Computed values

Compound	Space group	Case	Functional	Result	experiment
RuWN	#129	-	PBEsol	lowest optical phonon at the zone centre (negative if imaginary) 83.84 cm⁻¹	-
Ti$_{3}$Ru$_{2}$Al	#123	-	PET-OMat-S (machine-learned potential)	lowest optical phonon at the zone centre (negative if imaginary) 116.1 cm⁻¹	-
CrB-type CaSi	-	ε$_{biax}$ = +1.6% in the (001) plane	PBEsol	lowest optical phonon at the zone centre (negative if imaginary) 140.3 cm⁻¹; electron-phonon coupling constant λ 0.276; electrons' mean free path at 300 K 8.132 nm	-
GaAs	-	ε$_{biax}$ = +3% in the (111) plane	PBEsol	lowest optical phonon at the zone centre (negative if imaginary) 247.3 cm⁻¹	-
LiInO$_{2}$	#141	ε$_{biax}$ = +1% in the (001) plane	PBEsol	lowest optical phonon at the zone centre (negative if imaginary) 137.4 cm⁻¹	-
Ir$_{2}$Sb	#225	-	PBEsol	lowest optical phonon at the zone centre (negative if imaginary) 154.0 cm⁻¹; electron-phonon coupling constant λ 0.195; electrons' mean free path at 300 K 23.00 nm	-
InAlN2	Pmc21	-	PBEsol	lowest optical phonon at the zone centre (negative if imaginary) 92.77 cm⁻¹; mean lattice thermal conductivity at 300 K 68.94 W/(m K); mean lattice thermal conductivity at 300 K with a single isotope of each element 69.39 W/(m K)	-
α-Li$_{2}$O	-	ε$_{biax}$ = -1.2% in the (111) plane	PBEsol	lowest optical phonon at the zone centre (negative if imaginary) 445.2 cm⁻¹	-
delta′-NbN	#194	ε$_{biax}$ = +2% in the (0001) plane	PBEsol	lowest optical phonon at the zone centre (negative if imaginary) 154.7 cm⁻¹; resistivity from phonons at 300 K (in the basal plane) 16.78 μΩ cm; resistivity from phonons at 300 K (along c) 13.72 μΩ cm; electron-phonon coupling constant λ 0.222; electrons' mean free path at 300 K 12.99 nm	unstrained NbN (phase not stated): resistivity 78 μΩ cm, electron–phonon coupling constant 0.95 (femtosecond pump-probe reflectivity); unstrained NbN (δ, cubic, B1 (rock-salt), Fm-3m): resistivity 60 μΩ cm
ZrWC	#156	-	PET-OMat-S (machine-learned potential)	lowest optical phonon at the zone centre (negative if imaginary) 141.5 cm⁻¹	-
SrAuSi$_{3}$	#107	-	PBE+D3	lowest optical phonon at the zone centre (negative if imaginary) 103.8 cm⁻¹	-
cubic ReO3	Pm-3m	-2.25% uniaxial strain along [110], other dimensions held	PBEsol	lowest optical phonon at the zone centre (negative if imaginary) 362.4 cm⁻¹	-